Calculations on NSc4Te3 [#65] with DFT (r2SCAN) yield a V/N of 21.8 Å³/atom.
Calculations on CGe12Si3 [P3m1] with DFT (PBEsol) yield a V/N of 20.9 Å³/atom.
With DFT (r2SCAN), we obtain for CaScInGa [P4mm] a V/N of 23.1 Å³/atom.
With DFT (r2SCAN), we obtain for FePt2W [#123] a V/N of 14.6 Å³/atom.
With optB88-vdW, we obtain for Pb3SSe2SnTe [#25] a V/N of 31.7 Å³/atom.
With MACE-MPA-0 (machine-learned potential), we obtain for In2MgO6Ti [#146] a V/N of 11.8 Å³/atom.
With DFT (PBEsol), we obtain for Ba2SSe [P4/mmm] a V/N of 33.5 Å³/atom.
With DFT (r2SCAN), we obtain for C2GaSeTi4 [#187] a V/N of 13.5 Å³/atom.
With r2SCAN+rVV10, we obtain for Cl2Cu3O6Te2 [#12] a V/N of 16.5 Å³/atom.
With DFT (r2SCAN), we obtain for La2O5Zn2 [#62] a V/N of 13.9 Å³/atom.
Calculations on CdNa2S4Sn [#5] with BEEF-vdW yield a V/N of 27.9 Å³/atom.
Calculations on CuNb5 [#65] with DFT (r2SCAN) yield a V/N of 17.0 Å³/atom.